{"compound": "B2C4CsN", "space_group": "C2/c", "method": "r2SCAN+rVV10", "unit cell volume [Å³]": 931.2, "number of formula units Z": 8, "volume per atom [Å³]": 14.55}